Calculated properties

Formula; Symmetry; Theory; Result
cesium iodide; Fm-3m, no. 225; PET-OMAD-S+D3(BJ) (machine-learned potential); conventional cell volume (8 atoms) 413.3 Å³
Mg2RuZn; F-43m, no. 216; r2SCAN; "volume of the conventional unit cell 248.3 Å³; number of atoms in the cell 16"
ScPtPd2; P4/mmm, no. 123; HSE06; "unit cell volume 62.97 Å³; number of formula units Z 1"
UPdAs2; P4/nmm, no. 129; PET-OMat-S (machine-learned potential); "unit cell volume (Z = 2) 151.8 Å³; volume per atom 18.97 Å³"
La2Sc3Ga2N7; I4mm, no. 107; r2SCAN; "cell volume V (Z = 2) 373.1 Å³; volume per atom 13.32 Å³"
LaNbB4; P6/mmm, no. 191; TM; "volume of the unit cell 65.90 Å³; number of formula units Z 1; volume per atom 10.98 Å³"
Lu(BH4)3; Fm-3c, no. 226; r2SCAN; "conventional cell volume (128 atoms) 1244 Å³; volume per atom 9.720 Å³"
ZnNbN; Cm, no. 8; r2SCAN; "unit cell volume 589.0 Å³; number of formula units Z 16"